DFT results

Task: estimate the r2SCAN meta-GGA result for Mg6Rh5Bi (Immm).
Answer: enthalpy of formation -0.42 eV per atom

Q: What does r²SCAN+rVV10 give for Na3NpGe2Se6 (C2/m)?
A: The magnitude of m_s(Np) with SOC is 2.82 μ_B.

Task: estimate the HSE06 hybrid DFT result for KCoTe2 (R3m).
Answer: computed energy band gap 0.73 eV

Q: What does HSE06 hybrid DFT give for NaNiPdO4 (Imma)?
A: The computed energy band gap is 1.91 eV.

Q: What does r2SCAN meta-GGA give for Ti5Pd9P7 (Amm2)?
A: The bulk resistivity times mean free path along the axis where the product is largest is 77.7 ×10⁻¹⁶ Ω m².

Task: estimate the r2SCAN meta-GGA result for Ca2YZn4Si4 (Immm).
Answer: lightness (L*) 72, a* 1, b* -4 and CIE 1976 a,b chroma 4

Task: estimate the r2SCAN meta-GGA result for La7Ru2Ag2 (Cmmm).
Answer: free-carrier plasma energy without interband screening 2.61 eV, lowest unscreened intraband plasma energy over electric-field directions 2.47 eV, lowest plasmon frequency 10.39 eV, total solar absorptance of an opaque surface 43 %, visible light transmittance of a 10 nm film 26 % and spectral width of the indefinite-permittivity range 0.00 eV

Task: estimate the HSE06 hybrid DFT result for Ag (Fm-3m) (+0.75% biaxial strain in the (110) plane).
Answer: DOS near E_F (about ±0.2 eV) 0.234 states/eV per atom and Fermi-surface average of v_F 16.18 10⁵ m/s

Q: What does HSE06 hybrid DFT give for AlGe3C3N (Pm)?
A: The computed energy band gap is 2.78 eV.

Task: estimate the r2SCAN meta-GGA result for Sc3MnPd12 (P4/mmm).
Answer: mean atoms-in-molecules (AIM) charge on Sc 1.66 e, mean atoms-in-molecules (AIM) charge on Mn 0.96 e and mean atoms-in-molecules (AIM) charge on Pd -0.50 e

Q: What does r²SCAN+rVV10 give for Ir4OS7 (P2/m)?
A: The ρ is 8.78 g/cc, the E_coh is 5.07 eV per atom and the density of states at the Fermi energy is 0.309 per eV per atom.

Task: estimate the r2SCAN meta-GGA result for Ca3Cu6P5 (Pmmn).
Answer: Cu 3d PDOS per atom integrated over occupied states 9.7, mean energy of the filled copper 3d states measured from the Fermi level -3.41 eV, P 3p PDOS per atom integrated over occupied states 4.4 and mean energy of the filled phosphorus 3p states measured from the Fermi level -3.52 eV

Task: estimate the HSE03 result for KNbS2 (P-6m2).
Answer: computed energy band gap 1.17 eV

Q: What does r2SCAN meta-GGA give for YIrGe (Pnma)?
A: The shear modulus μ is 72 GPa and the Young's modulus (Y) is 185 GPa.

Task: estimate the r²SCAN shifted to the HSE06 gap result for BiScS3 (R3c).
Answer: n(E ⊥ c) at 589 nm 3.39 and refractive index at 589 nm for light polarized along c 3.23

Task: estimate the r2SCAN meta-GGA result for the (010) facet of γ-CuMoO4 (P-1) (O-terminated, with O, Cu, MoO and O beneath).
Answer: computed forbidden gap width at the crystal surface 1.04 eV

Task: estimate the HSE06 hybrid DFT result for half-Heusler MgPtSn (remark: doubtful: it includes the strain energy of another functional's geometry).
Answer: enthalpy of formation -0.76 eV per atom

Q: What does r²SCAN+rVV10 give for Cs3NbBr7 (Cm)?
A: The average volume per atom is 39.2 Å³/atom.

Q: What does r²SCAN+U give for MgNiW2O8 (P1) (600 K)?
A: The heat-carrier mean free path (median) is 16 nm, the median velocity of the phonons responsible for heat conduction is 2.7 km s⁻¹ and the τ_median of heat-conducting phonons is 5.1 ps.

Task: estimate the r²SCAN+U result for Na2MnGeO4 (Pc).
Answer: average volume per atom 13.9 Å³/atom

Q: What does r2SCAN meta-GGA give for Sc6GeC2S3 (C2/m)?
A: The interband part of Im ε(ω) at a photon energy of 3 eV is 9.5 and the interband part of Im ε(ω) at a photon energy of 5 eV is 7.3.

Task: estimate the r²SCAN with HSE06 band edges result for a C-on-N substitution (C_N) in Zn4P6N12S (I-43m).
Answer: number of unpaired electrons per defect of charge +1 0.00, number of unpaired electrons per defect of charge 0 1 and number of unpaired electrons per defect of charge -1 0.00

Task: estimate the r2SCAN meta-GGA result for the (100) facet of HfPdGe (P2_1/m) (Hf-terminated, with Pd beneath).
Answer: isotropic part of the surface stress tensor (positive for tension) 0.0 N/m

Q: What does r2SCAN meta-GGA give for Mg3TcN4 (Pmn2_1)?
A: The Tc 4d PDOS per atom integrated over occupied states is 4.7, the mean energy of the filled technetium 4d states measured from the Fermi level is -5.90 eV, the N 2p PDOS per atom integrated over occupied states is 4.5 and the mean energy of the filled nitrogen 2p states measured from the Fermi level is -4.41 eV.

Task: estimate the r2SCAN meta-GGA result for La3CoGaS7 (P63).
Answer: largest local spin moment inside an integration sphere 2.41 μ_B and total energy of the lowest non-AM ordering minus that of the lowest AM ordering -12 meV per magnetic atom

Task: estimate the HSE06 + spin-orbit coupling result for hole-type charge carriers in AgZnAsO4 (I-4).
Answer: maximum PF/τ at room temperature 27 ×10¹⁰ W/(m K² s), maximum PF/τ at 600 K 46 ×10¹⁰ W/(m K² s) and maximum PF/τ at 900 K 51 ×10¹⁰ W/(m K² s)

Q: What does r2SCAN meta-GGA give for SrMgH4 (Cmc2_1) (remark: without LO-TO splitting)?
A: The highest Γ-point phonon frequency is 1431 cm⁻¹.

Q: What does r²SCAN + spin-orbit coupling give for Zn3(PO4)2 (P-1)?
A: The spin-splitting energy ΔE (VB) is 0.00 meV, the spin-splitting parameter α of the valence band is 0.00 eV Å, the SOC-induced conduction-band spin splitting is 0.00 meV and the SOC-induced spin-splitting parameter α (conduction band) is 0.00 eV Å.

Task: estimate the PET-OMAD-S (machine-learned potential) result for MoN2 (P-6m2).
Answer: enthalpy of formation -0.47 eV per atom

Task: estimate the r2SCAN meta-GGA result for Sc6CuP2 (P-62m).
Answer: free-carrier plasma energy without interband screening 2.32 eV, lowest unscreened intraband plasma energy over electric-field directions 1.72 eV, lowest plasmon frequency 15.67 eV, localized surface plasmon resonance quality factor −ε_1/ε_2 at 633 nm 0.07, total solar absorptance of an opaque surface 52 % and visible light transmittance of a 10 nm film 39 %

Task: estimate the r2SCAN meta-GGA result for Y5IrPd2 (Pbam).
Answer: optical reflectivity R at 450 nm 36 %, optical reflectivity R at 550 nm 52 %, optical reflectivity R at 633 nm 56 % and optical reflectivity R at 650 nm 57 %

Q: What does r2SCAN meta-GGA give for Mn3PtSb2 (I-42d)?
A: The enthalpy of formation is -0.39 eV per atom.